First-principles data

Mo2Pt9Cu (P4/mmm)
functional: DFT-r2SCAN
energy above hull (E_hull): 65 meV atom⁻¹
energy of cohesion: 5.74 eV atom⁻¹
electronic density of states at the Fermi level N(EF): 0.61 per eV per atom
bare electronic specific heat coefficient γ: 17.4 mJ/(mol K²)
ρ: 18.53 g/cm3
SOC-corrected formation energy: -0.206 eV atom⁻¹